Co9 Fe1 in P-6m2, under 1.5 GPa pressure by MACE-MPA-0 (machine-learned potential) -> volume 10.9 Å³ per atom
F4 Mn1 Na1 in C2/m by HSE -> energy of formation -2.83 eV per atom
Ti2CuAl in P4/mmm by GGA-PBEsol -> density 5.252 g/cm³, mean distance to the nearest neighbour 2.695 Å, lattice constant a 2.803 Å, lattice constant c 7.498 Å, mean distance from the Cu site to its 8 nearest neighbours 2.660 Å
Co1 H4 Y1 in Cmcm by GGA-PBEsol -> net moment 0.00 μB per atom
K3LiI4 in Pm-3m by PBE+D3(BJ) -> bulk modulus 14 GPa
GaAl3Sb4 in P3m1 by PW91 -> hole mass (harmonic mean over directions) 0.138 m_e
Ca1 Na1 Nb1 S4 in Pnma by HSE -> theoretical least direct gap 3.25 eV
cesium hexafluoroniobate in F-43m by HSE -> theoretical band gap 7.93 eV